orthorhombic FePtSi2 (Pmn2_1) | DFT-r2SCAN | cell volume 108.6 Å³ | number of formula units Z 2
Pb5S2I6 (C2/m) | r2SCAN+D4 | cell volume 950.6 Å³ | number of atoms in the cell 26 | volume per atom 36.56 Å³
Fe2Co3Pd4 (C2/m) | DFT-r2SCAN | cell volume (Z = 2) 237.9 Å³
monoclinic CaCu6Ga3O21Sr6Y2 (Cc) | DFT-r2SCAN | cell volume 2003 Å³ | number of atoms in the cell 156
trigonal B2NP (P3m1) | DFT-r2SCAN | cell volume 35.17 Å³ | number of formula units Z 1 | volume per atom 8.793 Å³
trigonal Mg2SnY3 (P-3m1) | PET-OMat-S (machine-learned potential) | cell volume 160.0 Å³ | number of atoms in the cell 6 | volume per atom 26.67 Å³
TaW (P4/nmm) | EAM (force field) | cell volume 67.07 Å³ | number of atoms in the cell 4
tetragonal BaLi2Te2 (I4/mmm) | DFT-HSE06 | cell volume (10 atoms) 283.2 Å³
tetragonal Au2GeSe4Zn (I-4) | DFT (LDA) | cell volume 374.7 Å³ | number of atoms in the cell 16 | volume per atom 23.42 Å³
hexagonal NTa (P6_3mc) | DFT-r2SCAN | cell volume (Z = 2) 51.79 Å³
B2Te5 (I4/m) | PBE+D3(BJ) | cell volume (14 atoms) 364.6 Å³
orthorhombic Cu2O3Zn (Pmmn) | DFT-PBE | cell volume 129.3 Å³ | number of formula units Z 2 | volume per atom 10.78 Å³
orthorhombic MnO4U (Cmmm) | DFT-r2SCAN | cell volume (12 atoms) 154.7 Å³ | volume per atom 12.89 Å³
monoclinic Ag2Tl (Cm) | PET-OMat-S (machine-learned potential) | cell volume 264.6 Å³ | number of formula units Z 4
trigonal CMo2 (P-31m) | DFT-PBEsol | cell volume (9 atoms) 110.0 Å³
Sn2SiC (P3m1) | PET-OMat-S (machine-learned potential) | cell volume (4 atoms) 88.21 Å³ | volume per atom 22.05 Å³